* LuScSbTe (No. 51): r²SCAN net magnetic moment μ 0.00 Bohr magnetons per atom
* Hf2CoCuGe2 (No. 26): r²SCAN max. atomic moment 1.07 μB, Js 0.00 T, absolute spin polarisation at the Fermi level 0.00 %, energy gain of the FM state over the most stable alternative spin configuration -33 meV per magnetic atom
* Y5Sn4 (P63/mcm): r²SCAN ε2^inter(0.5 eV) 57, ε2^inter(0.75 eV) 44, ε2^inter(1 eV) 20, ε2^inter(1.25 eV) 15, ε2^inter(1.5 eV) 14, ε2^inter(2 eV) 18
* cubic SrPd2 (111)/trigonal Ag2BaS2 (0001): r²SCAN+rVV10 (remark: this method failed a lab check: work of separation) work of separation per unit area 2.10 J/m²
* amorphous Ga30As21Se49: r²SCAN with HSE06's shift (remark: a learned potential made the glass) real part of the refractive index at 1550 nm 2.741
* C12H8F12I2N2 (P-1): r²SCAN+rVV10 modulus of elasticity in shear 4.2 GPa, Young's modulus (Y) 11.4 GPa, transverse contraction ratio 0.35, crystal density 2.50 g cm⁻³, bulk modulus 10.8 GPa, universal anisotropy index (5G_V/GR + KV/KR − 6) 8.8
* C14H8Cl2 (P-1): r²SCAN+rVV10 formation enthalpy -0.01 eV per atom
* BaGe6 (No. 63): r²SCAN unscreened plasma frequency 4.40 eV, Fermi velocity vF (rms) 7.22 ×10⁵ m/s, ρλ 21.4 ×10⁻¹⁶ Ω m², smallest intraband plasma frequency 1.57 eV, maximum plasma frequency 7.28 eV, figure of merit ρλ along the optimal transport axis 8.38 ×10⁻¹⁶ Ω m²
* MgNi2Ir (No. 65): r²SCAN DOS at the Fermi level (SOC included) 0.83 per eV per atom, cohesive energy per atom with spin-orbit coupling (SOC) 4.43 eV per atom
* Y3Ta3OsIr4PtSb6 (No. 25): r²SCAN mean atomic volume 21.5 Å3/atom
* Cu2GeSSe2 (No. 36): r²SCAN lowest optical-branch frequency at the BZ center (negative for an imaginary mode) 53.63 1/cm, orientation-averaged phonon thermal conductivity at 300 K 5.421 W/(m K), average κL at 300 K (isotopically pure) 5.468 W/(m K)
* Y3OsO7 (No. 20): r²SCAN formation energy relative to the convex hull 0.0 meV/atom, cohesive energy Ec 6.73 eV per atom, crystal density 6.62 g cm⁻³, ΔEf with SOC -3.065 eV per atom
* Na2GeS3 (No. 14): r²SCAN occupation n_4s per Ge atom 1.2, VBM-referenced center of mass of the occupied Ge 4s partial DOS -9.71 eV, occupation n_4p per Ge atom 2.2, occupation n_3p per S atom 4.8, VBM-referenced center of mass of the occupied S 3p partial DOS -1.64 eV
* SrCu(SO4)2 (No. 2), calculated at 300 K: r²SCAN median MFP of heat-carrying phonons 5.6 nm, median heat-carrier speed 2.5 km/s, median τph (heat carriers) 2.1 ps
* C4H12CaO10 (No. 2), (010)-oriented surface, H termination above H and H, from the bulk band edges: r²SCAN+rVV10 surface electron affinity 0.86 eV
* Y2Mo3O12 (No. 113), vacant O site, Wyck. 8f, x/a = 0.04, y/b = 0.81, z/c = 0.1: r²SCAN with HSE06 band edges (remark: further charges may be stable) (2+/+) double donor level above the valence band 3.32 eV, (2+/+) double donor level below the conduction band 1.70 eV, (+/0) donor level above the valence band 4.01 eV, (+/0) donor level below the conduction band 1.01 eV
* cubic Y2O3, defect pair of Ge incorporated on the Y sublattice and a vacant O site: r²SCAN (remark: some electrons of Ge_Y(-3) may be the host's own) binding energy (Ge_Y′′′ + Va_O× → (Ge_Y-Va_O)′′′, positive if bound) 2.00 eV
* MnCu4Sn (No. 216): r²SCAN modulus of elasticity in shear 63.1 GPa, Young's modulus (Y) 162 GPa, transverse contraction ratio 0.29, crystal density 8.56 g cm⁻³, bulk modulus 126 GPa, universal anisotropy index (5G_V/GR + KV/KR − 6) 0.08
* ordered AgSn0.5Ge0.5Te2 (No. 42): HSE06 calculated Eg (direct) 0.61 eV, bandgap calculated with spin–orbit coupling (SOC) 0.25 eV, calculated smallest direct gap including spin–orbit coupling (SOC) 0.51 eV
* MnPb4 (No. 229): LDA net magnetic moment μ 0.71 Bohr magnetons per atom
* Mo2C/AlN (0001) metal-semiconductor junction: r²SCAN interfacial energy per unit area (γ_int) 2.25 J/m²
* Sc3Ni4Zn2 (C2/m): r²SCAN (remark: metallic, and in good metals electrons carry most of the heat) bulk-to-shear modulus ratio 3.11, longitudinal acoustic velocity 5.15 km/s, shear sound velocity 2.44 km/s, average sound velocity 2.75 km/s, Debye temperature 330 K, theoretical minimum κL 0.91 W/(m K)
* Hf4Ir3Zn (No. 139): r²SCAN mean Bader charge on hafnium atoms 1.70 e, mean Bader charge on iridium atoms -2.15 e, mean Bader charge on zinc atoms -0.36 e
* BaCo2Si (No. 194): PBEsol+DMFT largest long-lived d-shell local moment in the paramagnetic state 0.462 μB, highest instantaneous on-site magnetic moment of the d electrons 1.412 μB, quasiparticle mass renormalization 1.707